DFT results

r²SCAN gives La2NiRu in P21/m a L* of 82, a CIE 1976 a* coordinate of 0.00, a CIE 1976 b* coordinate of 2 and a metric chroma C*ab of 2. r²SCAN predicts that La2Pt4Sb3As in P-4m2 has a L* of 75, a CIE 1976 a* coordinate of -2, a CIE 1976 b* coordinate of 1 and a metric chroma C*ab of 2. r²SCAN gives tetragonal ZnRh4La2Si3 in #115 a L* of 76, a CIE 1976 a* coordinate of 0.00, a CIE 1976 b* coordinate of 5 and a metric chroma C*ab of 5. r²SCAN predicts that Sr5GeSi2 in I4/mcm has a L* of 73, a CIE 1976 a* coordinate of -2, a CIE 1976 b* coordinate of -3 and a metric chroma C*ab of 4. r²SCAN predicts that cubic GaZnLi2 in #216 has a L* of 72, a CIE 1976 a* coordinate of 47, a CIE 1976 b* coordinate of 16 and a metric chroma C*ab of 50. r²SCAN gives tetragonal Ir4WMg3 in #123 a L* of 77, a CIE 1976 a* coordinate of -1, a CIE 1976 b* coordinate of -3 and a metric chroma C*ab of 3. r²SCAN gives rhombohedral Zn3Sr4 in #166 a L* of 79, a CIE 1976 a* coordinate of 0.00, a CIE 1976 b* coordinate of 1 and a metric chroma C*ab of 1. r²SCAN gives tetragonal Fe5B3 in #140 a L* of 78 and a CIE 1976 a* coordinate of 0.00. r²SCAN predicts that tetragonal GaPtMg2Ba in #123 has a L* of 75, a CIE 1976 a* coordinate of -1, a CIE 1976 b* coordinate of -3 and a metric chroma C*ab of 3. r²SCAN predicts that Pd8As2P in C2/m has a L* of 78, a CIE 1976 a* coordinate of 2, a CIE 1976 b* coordinate of 7 and a metric chroma C*ab of 7. r²SCAN gives Cu3SbS4 in P-43m a L* of 58, a CIE 1976 a* coordinate of 5, a CIE 1976 b* coordinate of -1 and a metric chroma C*ab of 5. r²SCAN gives hexagonal SnZrMg14 in #187 a L* of 89, a CIE 1976 a* coordinate of 2, a CIE 1976 b* coordinate of -1 and a metric chroma C*ab of 2. r²SCAN gives tetragonal Zn2Cu2Ca in #139 a L* of 93, a CIE 1976 a* coordinate of -3, a CIE 1976 b* coordinate of 9 and a metric chroma C*ab of 9. r²SCAN gives EuRh2 in Fd-3m a L* of 85, a CIE 1976 a* coordinate of -1, a CIE 1976 b* coordinate of 9 and a metric chroma C*ab of 9. r2SCAN+rVV10 gives tetragonal SnY5Se4 in #87 a L* of 60, a CIE 1976 a* coordinate of -3, a CIE 1976 b* coordinate of -5 and a metric chroma C*ab of 6. r²SCAN gives hexagonal Sn6V6Er in #191 a L* of 73, a CIE 1976 a* coordinate of 2, a CIE 1976 b* coordinate of 3 and a metric chroma C*ab of 3. r²SCAN gives Ca5Pd6Ge6 in Im-3m a L* of 75, a CIE 1976 a* coordinate of -11, a CIE 1976 b* coordinate of 6 and a metric chroma C*ab of 12. r²SCAN predicts that monoclinic PtPd2Zr3 in #11 has a L* of 77, a CIE 1976 a* coordinate of 1, a CIE 1976 b* coordinate of 8 and a metric chroma C*ab of 8. r2SCAN+rVV10 predicts that Sc3In2Se6 in C2/m has a L* of 64, a CIE 1976 a* coordinate of 0.00, a CIE 1976 b* coordinate of -8 and a metric chroma C*ab of 8. r²SCAN predicts that hexagonal Sn2IrSc6 in #189 has a L* of 70, a CIE 1976 a* coordinate of -2, a CIE 1976 b* coordinate of 1 and a metric chroma C*ab of 2. r²SCAN predicts that tetragonal Al3ZnLa12 in #123 has a L* of 88, a CIE 1976 a* coordinate of -1, a CIE 1976 b* coordinate of 2 and a metric chroma C*ab of 2. r²SCAN gives hexagonal Ga3Pt2RuSc3 in #189 a L* of 73, a CIE 1976 a* coordinate of 2, a CIE 1976 b* coordinate of -3 and a metric chroma C*ab of 3. r²SCAN gives cubic CoY3Ca in #221 a L* of 77, a CIE 1976 a* coordinate of 6, a CIE 1976 b* coordinate of -2 and a metric chroma C*ab of 6. r²SCAN gives Pt3Ag in R-3m a L* of 86, a CIE 1976 a* coordinate of 1, a CIE 1976 b* coordinate of 4 and a metric chroma C*ab of 4.